DFT results

monoclinic Mn₃P₂ in C2/m
functional: r²SCAN
density of electronic states at εF: 0.45 per eV per atom

monoclinic MoIBr₃ in C2/m
functional: r2SCAN+U+rVV10
site-resolved magnetic moment (Mo): 2.00 μ_B
site-resolved magnetic moment (I): -0.17 μ_B

orthorhombic FeH₂Cl₂ in Cccm
functional: r2SCAN+U+rVV10 shifted to the HSE06 gap
refractive index na at 589 nm: 1.73
refractive index nb at 589 nm: 1.71
index of refraction for c-polarized light (589 nm): 1.69

rhombohedral Cs₅AuBi₂ in R-3m
functional: r2SCAN shifted to the HSE06 gap+SOC
theoretical absorption onset energy minus bandgap: 0.42 eV
threshold energy for direct absorption of 10 per micrometer: 1.64 eV
direct-transition absorption coefficient α(589 nm): 22 per μm
ideal PCE at 0.5 μm absorber thickness (direct transitions only): 19.5 %

YPSe4 in P21/c
functional: r2SCAN+rVV10
electron effective mass me* along the b direction: 0.65 m_0
effective electron mass at 15° to the ab-plane normal: 0.86 m_0
me* (15° from [100]): 1.3 m_0

NaCa2Mg2V3O12 in I41/acd
functional: r²SCAN
maximum directional lattice thermal conductivity at 300 K from the Boltzmann transport equation with r2SCAN: 3.36 W m⁻¹ K⁻¹

orthorhombic Y₄InS₂ in Cmcm
functional: r2SCAN+rVV10
density of electronic states at εF: 0.61 per eV per atom

CuAuZn2 in Pmmn
functional: r²SCAN
Zn NQCC (absolute value): 1.12 MHz
maximum zinc nuclear quadrupole resonance (NQR) frequency: 0.328 MHz

rhombohedral AcHO in R-3m
functional: r²SCAN
total magnetic moment per atom: 0.00 μB per atom

hexagonal InGaO₃ in P6₃/mmc, Mg_Ga
functional: HSE06
emission FWHM at 300 K for electron capture in charge state 0: 0.67 eV

Zr2O(PO4)2 in Cmce, (100) surface, ending in 2 O over Zr2O5P2, from the bulk band edges
functional: r²SCAN
VBM depth below vacuum: 8.16 eV

tetragonal PtGaTaO₆ in P4₂nm
functional: r²SCAN
linear pressure coefficient of Eg: 11.5 meV/GPa
theoretical volumetric deformation potential of the energy gap: -2.78 eV
theoretical logarithmic volume derivative of the minimum direct bandgap: -2.37 eV
B: 241 GPa

C9H16O4 in P-1
functional: r2SCAN+rVV10
single-crystal elastic constant C24: 2.1 GPa
single-crystal elastic constant C25: -1.9 GPa
single-crystal elastic constant C26: 1.8 GPa
single-crystal elastic constant C34: 3.6 GPa
single-crystal elastic constant C35: -7.3 GPa
single-crystal elastic constant C36: -3.4 GPa

RbMgBO3 in P213
functional: r²SCAN
density of states effective mass for electrons: 0.51 m_0
Nc at 300 K: 9.1e+18 per cm³
energy separation to the next conduction band: 1.62 eV
hole mass: 6.1 m_0
mdh*: 20 m_0
effective density of states in the valence band at 300 K: 2.2e+21 per cm³

cubic Sn₅Si₃ in P-43m
functional: r²SCAN
lowest optical phonon frequency at Γ (imaginary shown as negative): 56.23 1/cm

rhombohedral Cd₂HgBe₂Te₅ in R3m
functional: r²SCAN
enthalpy of formation: -0.36 eV/atom